tetragonal ZrTi2Zn intermetallic in P4/mmm, #123 | DFT (r2SCAN) | bulk modulus K 90 GPa
AlB2-type Zn2Sc | BEEF-vdW | lowest q = 0 optical phonon frequency ν_opt (minus sign if imaginary) 103.4 cm^-1
monoclinic strontium lead sulfide SrPb5S6 in C2/m, #12 | r²SCAN+rVV10 | calculated minimum direct energy gap 1.24 eV | calculated E_gap with SO coupling 0.77 eV
tetragonal SnCd2SiAs4 in I-42m, #121 | r²SCAN+rVV10 | L* 65 | a* coordinate in CIELAB color space -1 | CIELAB b* (+ yellow, − blue) -4 | C*ab 4
RbPrHP3O10 in P-1 | DFT (r2SCAN) | me* 0.56 m0
hexagonal samarium magnesium aluminum sulfide Sm3MgAlS7 in P63, #173 | hybrid DFT (HSE06) (remark: 4f levels left out) | calculated minimum direct energy gap 3.77 eV
CuPdSbS3 in P212121 | hybrid DFT (HSE06) | calculated bandgap 1.34 eV
orthorhombic lanthanum nickel phosphide LaNi5P3 in Cmcm, #63 | DFT (r2SCAN) | Vzz at the La nucleus 4.32 ×10²¹ V/m² | lanthanum electric field gradient (EFG) asymmetry parameter 0.11 | La quadrupolar coupling constant CQ (absolute value) 21.5 MHz | highest La NQR frequency 4.61 MHz
cubic ZrRu (110)/hexagonal AlN (10-10) stack | r²SCAN+rVV10 (remark: this method failed a lab check: work of separation) | work of separation 2.60 J/m²
K5ThF9 in Cmc21 | DFT (r2SCAN) (remark: without LO-TO splitting) | highest phonon wavenumber at q = 0 (without LO–TO splitting) 464 cm^-1
monoclinic C14H20Cl2N2Na2O7S2 in C2, #5 | r²SCAN + spin-orbit coupling | spin-orbit-induced spin splitting in the valence band 1 meV | spin splitting of the conduction band 0.00 meV
rhombohedral SrTlTeI in R3m, #160 | r²SCAN+rVV10 | band center ε_5p − E_VBM of occupied Te states -1.19 eV | occupation n_5p per I atom 5.6 | band center ε_5p − E_VBM of occupied I states -2.56 eV
Na2TlPuF6 in R3 | DFT (r2SCAN) | absolute local spin moment on Pu including SOC 4.21 μB | total spin moment (SOC included) 4.86 μB per formula unit
TiNb2Ru3 in P4/mmm | DFT (PBEsol) | average DOS within approximately ±0.2 eV of the Fermi level 0.949 states/eV per atom | Hill-averaged shear modulus GH 76.64 GPa | Young's modulus (Voigt–Reuss–Hill average) 208.5 GPa | second-order elastic constant C11 358.8 GPa | second-order elastic constant C12 172.6 GPa | second-order elastic constant C13 211.9 GPa
triclinic RbSeO4F in P-1, #2, in the RbSO4F lattice | DFT (PBEsol) | me* 2.47 m0
Si (001)–Y3Si5 interface | DFT (r2SCAN) | interfacial energy σ 1.09 J/m²